First-principles data

AgIr3Y4 in R-3m | DFT (r2SCAN) | V_zz at the Ag nucleus: -0.62 ×10²¹ V/m² | asymmetry parameter of the electric field gradient at Ag: 0.00
RuMg3Sc2 in P4/mmm | DFT (r2SCAN) | V_zz at the Sc nucleus: 1.27 ×10²¹ V/m² | asymmetry parameter of the electric field gradient at Sc: 0.00 | size of the Sc NMR quadrupolar coupling C_Q: 6.77 MHz | frequency of the uppermost Sc NQR line: 1.45 MHz | V_zz at the Ru nucleus: 6.73 ×10²¹ V/m² | asymmetry parameter of the electric field gradient at Ru: 0.00
In2Ti8C3N3 in P-3m1 | DFT (r2SCAN) | V_zz at the In nucleus: -21.8 ×10²¹ V/m² | asymmetry parameter of the electric field gradient at In: 0.00 | size of the In NMR quadrupolar coupling C_Q: 407 MHz | frequency of the uppermost In NQR line: 67.9 MHz
SnZnMgSc in Pmmm | DFT (r2SCAN) | V_zz at the Sn nucleus: 16.4 ×10²¹ V/m² | asymmetry parameter of the electric field gradient at Sn: 0.59
Ni9Sb2As in P4/mmm | DFT (r2SCAN) | V_zz at the Sb nucleus: 0.57 ×10²¹ V/m² | asymmetry parameter of the electric field gradient at Sb: 0.00 | size of the Sb NMR quadrupolar coupling C_Q: 7.49 MHz | frequency of the uppermost Sb NQR line: 2.25 MHz | V_zz at the As nucleus: -1.13 ×10²¹ V/m² | asymmetry parameter of the electric field gradient at As: 0.00
Mo2C in Pbcn | DFT (r2SCAN) | V_zz at the Mo nucleus: -6.13 ×10²¹ V/m² | asymmetry parameter of the electric field gradient at Mo: 0.54 | size of the Mo NMR quadrupolar coupling C_Q: 3.26 MHz | frequency of the uppermost Mo NQR line: 0.930 MHz | V_zz at the C nucleus: -0.25 ×10²¹ V/m² | asymmetry parameter of the electric field gradient at C: 0.59
AuNiBa2N in P4/mmm | DFT (r2SCAN) | V_zz at the Ba nucleus: -24.5 ×10²¹ V/m² | asymmetry parameter of the electric field gradient at Ba: 0.61 | size of the Ba NMR quadrupolar coupling C_Q: 140 MHz | frequency of the uppermost Ba NQR line: 74.1 MHz | V_zz at the Ni nucleus: -1.76 ×10²¹ V/m² | asymmetry parameter of the electric field gradient at Ni: 0.00
Zn3PdLa2 in Fmmm | DFT (r2SCAN) | V_zz at the Pd nucleus: 12.7 ×10²¹ V/m² | asymmetry parameter of the electric field gradient at Pd: 0.02 | size of the Pd NMR quadrupolar coupling C_Q: 202 MHz | frequency of the uppermost Pd NQR line: 60.7 MHz
Ag5Y4Sr in P4/mmm | DFT (r2SCAN) | V_zz at the Sr nucleus: -4.68 ×10²¹ V/m² | asymmetry parameter of the electric field gradient at Sr: 0.00 | size of the Sr NMR quadrupolar coupling C_Q: 34.6 MHz | frequency of the uppermost Sr NQR line: 5.76 MHz
AlAu2AgTe4 in I-42m | r2SCAN+rVV10 | V_zz at the Te nucleus: -13.5 ×10²¹ V/m² | asymmetry parameter of the electric field gradient at Te: 0.43
MoFr2Br6 in Fm-3m | r2SCAN+U+rVV10 | V_zz at the Br nucleus: 26.1 ×10²¹ V/m² | asymmetry parameter of the electric field gradient at Br: 0.32 | size of the Br NMR quadrupolar coupling C_Q: 195 MHz | frequency of the uppermost Br NQR line: 99.3 MHz
UO2(SeO3) (uranyl selenite) in P21/m | r2SCAN+rVV10 | V_zz at the U nucleus: 87.4 ×10²¹ V/m² | asymmetry parameter of the electric field gradient at U: 0.36 | V_zz at the Se nucleus: -37.6 ×10²¹ V/m² | asymmetry parameter of the electric field gradient at Se: 0.05
Ir3La6Se in P21/m | DFT (r2SCAN) | V_zz at the Se nucleus: 2.52 ×10²¹ V/m² | asymmetry parameter of the electric field gradient at Se: 0.92
La3NSe2 in C2/c | r2SCAN+rVV10 | V_zz at the N nucleus: 3.18 ×10²¹ V/m² | asymmetry parameter of the electric field gradient at N: 0.08 | size of the N NMR quadrupolar coupling C_Q: 1.57 MHz | frequency of the uppermost N NQR line: 1.21 MHz | V_zz at the Se nucleus: 1.50 ×10²¹ V/m² | asymmetry parameter of the electric field gradient at Se: 0.53
BaAgAl2Sn in I4mm | DFT (r2SCAN) | V_zz at the Ba nucleus: 4.25 ×10²¹ V/m² | asymmetry parameter of the electric field gradient at Ba: 0.00 | size of the Ba NMR quadrupolar coupling C_Q: 24.3 MHz | frequency of the uppermost Ba NQR line: 12.1 MHz | V_zz at the Ag nucleus: 0.10 ×10²¹ V/m² | asymmetry parameter of the electric field gradient at Ag: 0.00
In2MgLa3 in P-3m1 | DFT (r2SCAN) | V_zz at the Mg nucleus: -0.03 ×10²¹ V/m²
SnCu2CaS4 in I-42m | DFT (r2SCAN) | V_zz at the Ca nucleus: 1.86 ×10²¹ V/m² | asymmetry parameter of the electric field gradient at Ca: 0.00 | size of the Ca NMR quadrupolar coupling C_Q: 1.83 MHz | frequency of the uppermost Ca NQR line: 0.393 MHz | V_zz at the Cu nucleus: 1.92 ×10²¹ V/m² | asymmetry parameter of the electric field gradient at Cu: 0.00
MoTl2RbCl8 in P2/m | r2SCAN+U+rVV10 | V_zz at the Mo nucleus: 1.90 ×10²¹ V/m² | asymmetry parameter of the electric field gradient at Mo: 0.21 | size of the Mo NMR quadrupolar coupling C_Q: 1.01 MHz | frequency of the uppermost Mo NQR line: 0.300 MHz
CsNdO2 in P63/mmc | DFT (r2SCAN) | V_zz at the Cs nucleus: -21.5 ×10²¹ V/m² | asymmetry parameter of the electric field gradient at Cs: 0.00 | size of the Cs NMR quadrupolar coupling C_Q: 1.78 MHz | frequency of the uppermost Cs NQR line: 0.382 MHz | V_zz at the O nucleus: 0.48 ×10²¹ V/m² | asymmetry parameter of the electric field gradient at O: 0.00
InCs9O4 in I4/mcm | r2SCAN+rVV10 | V_zz at the In nucleus: -2.99 ×10²¹ V/m² | asymmetry parameter of the electric field gradient at In: 0.00 | size of the In NMR quadrupolar coupling C_Q: 55.7 MHz | frequency of the uppermost In NQR line: 9.29 MHz | V_zz at the O nucleus: 5.89 ×10²¹ V/m² | asymmetry parameter of the electric field gradient at O: 0.08
LiMnInCl4 in P21/m | r2SCAN+U+rVV10 | V_zz at the Li nucleus: -0.068 ×10²¹ V/m² | asymmetry parameter of the electric field gradient at Li: 0.30 | size of the Li NMR quadrupolar coupling C_Q: 0.065 MHz | frequency of the uppermost Li NQR line: 0.033 MHz | V_zz at the Mn nucleus: -2.92 ×10²¹ V/m² | asymmetry parameter of the electric field gradient at Mn: 0.91
Ba3TlBr7 in Cmcm | r2SCAN+rVV10 | V_zz at the Tl nucleus: 13.7 ×10²¹ V/m² | asymmetry parameter of the electric field gradient at Tl: 0.44
perovskite KMgF3 in Pm-3m | DFT (r2SCAN) | V_zz at the K nucleus: 0.00 ×10²¹ V/m² | V_zz at the Mg nucleus: 0.00 ×10²¹ V/m² | V_zz at the F nucleus: 4.50 ×10²¹ V/m² | asymmetry parameter of the electric field gradient at F: 0.00
SnGaPd14 in P4/mmm | DFT (r2SCAN) | V_zz at the Ga nucleus: -1.83 ×10²¹ V/m² | asymmetry parameter of the electric field gradient at Ga: 0.00 | size of the Ga NMR quadrupolar coupling C_Q: 7.57 MHz | frequency of the uppermost Ga NQR line: 3.79 MHz | V_zz at the Sn nucleus: -2.62 ×10²¹ V/m² | asymmetry parameter of the electric field gradient at Sn: 0.00
FeK5O4 in Pbca | r2SCAN+U | V_zz at the Fe nucleus: -0.76 ×10²¹ V/m² | asymmetry parameter of the electric field gradient at Fe: 0.27
TiF4 (titanium tetrafluoride) in P-1 | r2SCAN+rVV10 | V_zz at the Ti nucleus: -1.92 ×10²¹ V/m² | asymmetry parameter of the electric field gradient at Ti: 0.59 | size of the Ti NMR quadrupolar coupling C_Q: 11.5 MHz | frequency of the uppermost Ti NQR line: 2.36 MHz
AgCo2Ti2 in P4/mbm | DFT (r2SCAN) | V_zz at the Ti nucleus: 2.93 ×10²¹ V/m² | asymmetry parameter of the electric field gradient at Ti: 0.33 | size of the Ti NMR quadrupolar coupling C_Q: 17.5 MHz | frequency of the uppermost Ti NQR line: 3.70 MHz | V_zz at the Co nucleus: 3.44 ×10²¹ V/m² | asymmetry parameter of the electric field gradient at Co: 0.05
Ca4Au3Ge in I4/mmm | DFT (r2SCAN) | V_zz at the Ca nucleus: 0.63 ×10²¹ V/m² | asymmetry parameter of the electric field gradient at Ca: 0.68 | size of the Ca NMR quadrupolar coupling C_Q: 0.624 MHz | frequency of the uppermost Ca NQR line: 0.127 MHz | V_zz at the Ge nucleus: 2.59 ×10²¹ V/m² | asymmetry parameter of the electric field gradient at Ge: 0.00
Fe8Ta3Mg in P3m1 | DFT (r2SCAN) | V_zz at the Mg nucleus: 0.06 ×10²¹ V/m² | asymmetry parameter of the electric field gradient at Mg: 0.00 | size of the Mg NMR quadrupolar coupling C_Q: 0.289 MHz | frequency of the uppermost Mg NQR line: 0.087 MHz
SrSi7N10 in Pc | DFT (r2SCAN) | V_zz at the Sr nucleus: -5.25 ×10²¹ V/m² | asymmetry parameter of the electric field gradient at Sr: 0.37 | size of the Sr NMR quadrupolar coupling C_Q: 38.7 MHz | frequency of the uppermost Sr NQR line: 6.38 MHz
SnCrLiS4 in Imma | DFT (r2SCAN) | V_zz at the Li nucleus: -0.041 ×10²¹ V/m² | asymmetry parameter of the electric field gradient at Li: 0.81 | size of the Li NMR quadrupolar coupling C_Q: 0.039 MHz | frequency of the uppermost Li NQR line: 0.022 MHz | V_zz at the Cr nucleus: -0.81 ×10²¹ V/m² | asymmetry parameter of the electric field gradient at Cr: 0.28
RhCo2La6 in P-31m | r2SCAN+rVV10 | V_zz at the La nucleus: 2.89 ×10²¹ V/m² | asymmetry parameter of the electric field gradient at La: 0.41 | size of the La NMR quadrupolar coupling C_Q: 14.4 MHz | frequency of the uppermost La NQR line: 3.04 MHz | V_zz at the Co nucleus: -0.02 ×10²¹ V/m² | V_zz at the Rh nucleus: -1.97 ×10²¹ V/m²